Computed values

InGa3O6 in P-1, Sn on In's site | hybrid DFT (HSE06) (remark: further charges may be stable) | (+/0) level relative to the valence band maximum 3.73 eV | (+/0) level's depth below the conduction band minimum 0.03 eV
SrCaB5O9Cl·H2O in P1, at 300 K | DFT (r2SCAN) | lattice component of thermal conductivity (κl) 1.9 W/m-K | lattice thermal conductivity without isotope scattering 2.0 W/m-K | lattice thermal conductivity at a crystallite size of 100 nm 1.8 W/m-K | phonon thermal diffusivity Dph 0.88 mm²/s | CV/V 2.19 MJ/(m³ K)
AlCuBa₂F₉ in P2₁ | r²SCAN+U | local magnetic moment on Cu 0.80 μ_B
Ba2MnHfO6 in Fm-3m, at 600 K | r²SCAN+U | lattice component of thermal conductivity (κl) 5.1 W/m-K | lattice thermal conductivity without isotope scattering 5.1 W/m-K | lattice thermal conductivity at a crystallite size of 100 nm 3.6 W/m-K | phonon thermal diffusivity Dph 1.7 mm²/s | CV/V 2.99 MJ/(m³ K) | heat-capacity-weighted anharmonic linewidth-to-frequency ratio in percent 3.1
MoLa₃As₅ in P2₁/m | r²SCAN+rVV10 | theoretical density 6.58 g/cm3 | energy relative to competing phases 226 meV/atom | E_coh 4.87 eV per atom | DOS at the Fermi level 0.58 per eV per atom
N₂H₈PtCl₆ in Fm-3m | r²SCAN+rVV10 shifted to the HSE06 gap | refractive index in the long-wavelength limit 1.94 | clamped-ion dielectric permittivity ε(∞) 3.77 | refractive index at 589 nm 2.02 | Abbe no. 17 | threshold energy for direct absorption of 1 per micrometer 3.54 eV | calculated optical absorption onset relative to Eg 0.52 eV; vs measured: refractive index = 1.8 (at 589 nm, 298 K)
ordered Cs₀.₅Na₀.₅GaI₄ in R-3 | r²SCAN+rVV10 | unsigned quadrupole coupling constant (QCC) of Na 0.172 MHz | max. NQR freq. (Na) 0.086 MHz | principal EFG component Vzz at the Ga site -0.84 ×10²¹ V/m² | electric field gradient asymmetry η at the gallium nucleus 0.00 | unsigned quadrupole coupling constant (QCC) of Ga 3.49 MHz | max. NQR freq. (Ga) 1.75 MHz
PbCs₂ClI₄Br in I4mm | DFT (r2SCAN) (remark: doubtful: the cell and its end members may not have kept one structure) | enthalpy of mixing ΔH_mix from the I4mm end members Cs₂PbClBr₅ and Cs₂PbClI₅ 3.248 meV/atom
(001) AlCu₅Pt₄ surface in P-1, 11.5 Å thick layer | BEEF-vdW | WF 5.21 eV
Bi₂Sc in I4/mmm | r²SCAN+rVV10 | number of electrons in occupied 3d states per Sc atom 1.8 | EF-referenced center of mass of the occupied Sc 3d partial DOS -1.67 eV | number of electrons in occupied 6s states per Bi atom 1.8 | EF-referenced center of mass of the occupied Bi 6s partial DOS -10.82 eV | number of electrons in occupied 6p states per Bi atom 3.4 | EF-referenced center of mass of the occupied Bi 6p partial DOS -2.58 eV
Pd₂Rh₃Nb₃ in Immm | DFT (r2SCAN) | ωp 4.66 eV | √⟨v_F²⟩ 4.29 ×10⁵ m/s | ρ0λ product 10.6 ×10⁻¹⁶ Ω m² | plasma frequency along the direction where it is lowest 3.11 eV | highest plasma frequency ωp in any direction 5.31 eV | resistivity × MFP along the best axis 8.45 ×10⁻¹⁶ Ω m²
YAuAl4 in Cmcm | DFT (r2SCAN) | dNN(Au–Al) 2.52 Å | Al–Al nearest-neighbor distance 2.68 Å | dNN(Y–Al) 2.89 Å
Ba₇TiB₆O₁₈ in R-3 | DFT (r2SCAN) | rms vibrational amplitude of oxygen in the c direction at 298 K 0.102 Å | rms displacement of O perpendicular to c at 298 K 0.110 Å
antifluorite Ca₂Si, [001] axis strained uniaxially by +4.5% | PET-MAD-S 1.6 (machine-learned potential) | E_strained − E_unstrained 16.31 meV/atom | σ_uniaxial (tensile > 0) 3.774 GPa
Sn₄Zn₄Sr₃ in Immm | DFT (r2SCAN) | partial DOS of Sr 4d states at EF per eV and Sr atom 0.39 | partial DOS of Zn 3d states at EF per eV and Zn atom 0.009 | partial DOS of Sn 5s states at EF per eV and Sn atom 0.025 | partial DOS of Sn 5p states at EF per eV and Sn atom 0.34
Pd10In7 in P-31m | DFT (r2SCAN) | total magnetic moment per atom 0.00 μB/atom